First-principles data

delafossite CuLaO$_{2}$, electron transport / PBEsol on HSE06 bands (remark: Along at least one direction, the mobility isn't converged; The power factor isn't converged with the carriers' mesh of wavevectors) / effective DOS at 300 K: 5.6 ×10¹⁹ per cm³ / modeled Seebeck coefficient at a carrier concentration of 1 × 10¹⁸ cm⁻³ and 300 K: -510 uV/K / highest model-predicted power factor (PF) at 300 K: 7.9 μW/(cm K²) / electronic dielectric constant: 4.10 / total dielectric constant (electronic + ionic): 12.0 / phonon cutoff energy: 87 meV